Within r2SCAN meta-GGA, an AsLa2Ni2Sb(0001) slab [P-6m2] (outermost layer La, subsurface NiAs) is found to have a work function of 3.19 eV.

Within r2SCAN meta-GGA, a SbScTe(111) slab [P4/nmm] is found to have a work function of 4.42 eV.

Within r2SCAN meta-GGA, a CaGaIr2La(001) slab [Imm2] (outermost layer Ca, subsurface Ir2Ga) is found to have a work function of 2.16 eV.

Within r2SCAN meta-GGA, a Ba3MgSi8(10-10) slab [R32] is found to have a work function of 3.24 eV.

A (010) film of Ta2NbP (about 14 Å thick (on the ordered crystal's own axes), with Mo for the outermost Nb) was studied in GAM, where its work function equals 4.48 eV.

Within r2SCAN meta-GGA, a PdPtSb2(10-10) slab [P-3m1] (7.1 Å film) is found to have a work function of 4.72 eV.

Within r2SCAN meta-GGA, an Al3RuTh2(11-20) slab [P63/mmc] is found to have a work function of 3.62 eV.

The (110) surface of NbW3Mo2 [Imma] (8.1 Å film) was studied in HSE06 hybrid DFT, where its work function equals 3.97 eV.